BLYP predicts that intermetallic ScZnNiIn (space group F-43m) has a cell volume (16 atoms) of 273.8 Å³.

rev-vdW-DF2 predicts that MoVSeTe₃ (space group P3m1) has a cell volume of 143.6 Å³, a number of atoms in the cell of 6 and a volume per atom of 23.93 Å³.

PBEsol gives Zr2OsCo (space group R-3m) (remark: not the ground state) a cell volume (hexagonal axes, Z = 3) of 197.8 Å³ and a volume per atom of 16.49 Å³.

r2SCAN predicts that SrPtZn2Al (space group Imm2) has a cell volume of 201.2 Å³, a number of atoms in the cell of 10 and a volume per atom of 20.12 Å³.